Computed values

Within r²SCAN, orthorhombic AlAg$_5$Ca$_6$ [Immm] is found to have a reflectance (450 nm) of 44 %, a reflectance (550 nm) of 53 %, a reflectance (633 nm) of 59 % and a reflectance (650 nm) of 61 %.

Within r²SCAN, orthorhombic Zn$_2$Sr$_3$Ge$_3$ [Cmcm] is found to have a reflectance (450 nm) of 58 %, a reflectance (550 nm) of 51 %, a reflectance (633 nm) of 51 % and a reflectance (650 nm) of 51 %.

Within r²SCAN, SrPd2SiP [I4mm] is found to have a reflectance (450 nm) of 33 %, a reflectance (550 nm) of 47 %, a reflectance (633 nm) of 53 % and a reflectance (650 nm) of 53 %.

Within r²SCAN+rVV10, tetragonal tin arsenide [I4mm] is found to have a reflectance (450 nm) of 68 %, a reflectance (550 nm) of 64 %, a reflectance (633 nm) of 57 % and a reflectance (650 nm) of 57 %.

Within r²SCAN, hcp aluminum is found to have a reflectance (450 nm) of 94 %, a reflectance (550 nm) of 94 %, a reflectance (633 nm) of 93 % and a reflectance (650 nm) of 93 %.

Nb12IrPt3 [Pmmm] was studied in r²SCAN, where its reflectance (450 nm) equals 68 %, its reflectance (550 nm) equals 66 %, its reflectance (633 nm) equals 66 % and its reflectance (650 nm) equals 66 %.

orthorhombic Cu$_5$Pt$_6$Hf [Cmmm] was studied in r²SCAN, where its reflectance (450 nm) equals 53 %, its reflectance (550 nm) equals 53 %, its reflectance (633 nm) equals 57 % and its reflectance (650 nm) equals 58 %.

Within r²SCAN, monoclinic Pt$_6$PdNb$_2$ [C2/m] is found to have a reflectance (450 nm) of 61 %, a reflectance (550 nm) of 58 %, a reflectance (633 nm) of 61 % and a reflectance (650 nm) of 61 %.

Y2Ir5AlB2 [P4/mbm] was studied in r²SCAN, where its reflectance (450 nm) equals 49 %, its reflectance (550 nm) equals 49 %, its reflectance (633 nm) equals 50 % and its reflectance (650 nm) equals 49 %.

tetragonal Ni$_8$Nb [I4/mmm] was studied in r²SCAN, where its reflectance (450 nm) equals 66 %, its reflectance (550 nm) equals 65 %, its reflectance (633 nm) equals 67 % and its reflectance (650 nm) equals 67 %.

Within r²SCAN, tetragonal Zn$_8$Y [I4/mmm] is found to have a reflectance (450 nm) of 72 %, a reflectance (550 nm) of 71 %, a reflectance (633 nm) of 76 % and a reflectance (650 nm) of 76 %.

rhombohedral Al$_{15}$Mg$_2$La$_2$ [R$\bar{3}$m] was studied in r²SCAN, where its reflectance (450 nm) equals 74 %, its reflectance (550 nm) equals 78 %, its reflectance (633 nm) equals 78 % and its reflectance (650 nm) equals 78 %.